{"formula": "VPt3", "sg": "Pm-3m", "xc": "WC", "net magnetic moment per formula unit [μB]": 1.25}
{"formula": "Rb2TlNpS4", "sg": "P2/m, no. 10", "xc": "r2SCAN+rVV10", "net magnetic moment per formula unit [μB]": 0.00}
{"formula": "ZrTaCo2", "sg": "Cmcm, no. 63", "xc": "PBEsol", "remark": "the magnetic order is undecided", "net magnetic moment per formula unit [μB]": 0.00}
{"formula": "La2CCl", "sg": "P63/mmc", "xc": "r2SCAN", "net magnetic moment per formula unit [μB]": 0.00}
{"formula": "Ti3Se4", "sg": "P63/m, no. 176", "xc": "r2SCAN", "net magnetic moment per formula unit [μB]": 0.05}
{"formula": "NaLu2HF6", "sg": "C2/m, no. 12", "xc": "HSE06", "net magnetic moment per formula unit [μB]": 0.00}
{"formula": "Li2Fe3TaO8", "sg": "C2/m, no. 12", "xc": "r2SCAN", "remark": "another spin order may be lower", "net magnetic moment per formula unit [μB]": 5.00}
{"formula": "BaPbP2S6", "sg": "P21", "xc": "r2SCAN+rVV10", "net magnetic moment per formula unit [μB]": 0.00}
{"formula": "L21 Co2FeGe", "xc": "r2SCAN", "net magnetic moment per formula unit [μB]": 6.0}
{"formula": "oP10-FeB4", "xc": "r2SCAN", "remark": "the magnetic order is undecided", "net magnetic moment per formula unit [μB]": 0.18}
{"formula": "Ca9Si3Sb2", "sg": "P-3m1, no. 164", "xc": "r2SCAN", "net magnetic moment per formula unit [μB]": 0.00}
{"formula": "MnPtCo6", "sg": "P4/mmm, no. 123", "xc": "revPBE", "remark": "not the ground state", "net magnetic moment per formula unit [μB]": 11.53}